Calculated properties

r2SCAN run on LiRuCuSi [R-3m, no. 166] finished: conventional cell volume (hexagonal axes, 24 atoms) = 279.8 Å³, volume per atom = 11.66 Å³
r2SCAN run on ScMgMo [P4/nmm, no. 129] finished: unit cell volume = 121.9 Å³, number of formula units Z = 2, volume per atom = 20.31 Å³